First-principles data

Task: estimate the r2SCAN result for a (112) slab of HfVAs (I4/mmm, no. 139) (remark: on (112), next to Hf and V).
Answer: energy of CH4's fragments side by side in r2SCAN -1.87 eV

Q: What does r2SCAN give for a (110) slab of chalcopyrite magnesium silicon arsenide (remark: on (110), C next to Si, H to As)?
A: The energy of CH4's fragments side by side in r2SCAN is -0.27 eV.